First-principles data

CuSe [P4/nmm] by PBE+D3 → cell volume V (4 atoms) 72.83 Å³
CoNiSc3Zn [I4/mmm, #139] by PET-OMat-S (machine-learned potential) → cell volume V 398.1 Å³, number of formula units Z 4
BaCa2I5Br [Cm] by DFT (r2SCAN) → cell volume V 801.0 Å³, number of atoms in the cell 18
In2S [R-3m, #166] by DFT (LDA) → cell volume V (hexagonal axes, Z = 6) 421.7 Å³, volume per atom 23.43 Å³
AuBiSn [F-43m, #216] by OFR2 → cell volume V 317.8 Å³, number of atoms in the cell 12
zinc-blende AsIn [F-43m, #216] by optB88-vdW → cell volume V 236.1 Å³, number of atoms in the cell 8
Mg4NbO5 [I4/m, #87] by DFT (r2SCAN) → cell volume V 197.3 Å³, number of atoms in the cell 20, volume per atom 9.866 Å³
rock-salt PbTe by DFT-PBE → cell volume V (Z = 4) 282.6 Å³
Mg3N4Pa [P2/c, #13] by DFT (r2SCAN) → cell volume V 190.4 Å³, number of formula units Z 2
RuTiZr [I4mm, #107] by PET-OMat-S (machine-learned potential) → cell volume V (6 atoms) 103.6 Å³, volume per atom 17.26 Å³
Ag2InSr12Tl [Cmmm, #65] by MACE-MPA-0 (machine-learned potential) → cell volume V (32 atoms) 1396 Å³
sarrabusite (Cl4CuO12Pb5Se4) by r2SCAN+U → cell volume V (104 atoms) 1883 Å³